MgFeSi₄O₁₀ (space group P4/ncc, No. 130); r2SCAN+U; principal component of the electric field gradient at the silicon site: -2.72 ×10²¹ V/m²; quadrupole asymmetry parameter for silicon: 0.30
Y₂SiO₅ (space group P2₁/c, No. 14); r2SCAN meta-GGA; principal component of the electric field gradient at the silicon site: 2.80 ×10²¹ V/m²; quadrupole asymmetry parameter for silicon: 0.86